Calculated properties

## Pb₂Hg [P3̄m1]
r²SCAN results
formation energy ΔE_cp relative to the most competing phases: 20 meV/atom
DOS at E_F: 0.45 per eV per atom

## Sn₃ZrIn₃O₁₂ [R3]
r²SCAN results
remark: with spin-orbit coupling
formation energy ΔE_cp relative to the most competing phases: 121 meV/atom

## AlBe₃AgO₅ [R3m]
r²SCAN results
formation energy ΔE_cp relative to the most competing phases: 28 meV/atom
cohesive energy of the solid: 5.84 eV/atom

## InLaSrS₄ [Pnma]
r2SCAN+rVV10 results
formation energy ΔE_cp relative to the most competing phases: 38 meV/atom